r2SCAN meta-GGA predicts that YMgScS4 (space group Imma, orthorhombic) (temperature: 600 K) has a cubic-to-harmonic force ratio in percent at classical thermal displacements of 27, a percentage contribution of four-phonon processes to the scattering of heat-carrying phonons of 11 and a percent of lattice heat conduction due to interband phonon tunneling of 9.

HSE06 + spin-orbit coupling predicts that electrons in BaCl2·2H2O (space group P21/c) has a maximum power factor divided by relaxation time at room temperature of 2.7 ×10¹⁰ W/(m K² s), a maximum power factor divided by relaxation time at 600 K of 7.2 ×10¹⁰ W/(m K² s) and a maximum power factor divided by relaxation time at 900 K of 13 ×10¹⁰ W/(m K² s).

r2SCAN+U+rVV10 gives MoCl5 (molybdenum(V) chloride) (space group P-1, triclinic) a conduction-band density-of-states effective mass of 3.9 m0, a Nc at room temperature of 1.9e+20 cm⁻³, an energy distance to the next-lowest conduction band with the same spin orientation of 0.00 eV, a separation between the spin-up and spin-down conduction band minima of 0.83 eV, a hole eff. mass of 3.8 m0 and a hole DOS effective mass of 3.3 m0.

r2SCAN meta-GGA predicts that YNi4Ag (space group F-43m, cubic) has a PDOS(EF) of yttrium 4d orbitals per eV per atom of Y of 0.49, a PDOS(EF) of nickel 3d orbitals per eV per atom of Ni of 0.86 and a PDOS(EF) of silver 4d orbitals per eV per atom of Ag of 0.031.